According to PET-OMat-S+D3(BJ) (machine-learned potential), Al7NP3As3 (R3m) has a cell volume (hexagonal axes, Z = 3) of 831.0 Å³ and a volume per atom of 19.79 Å³.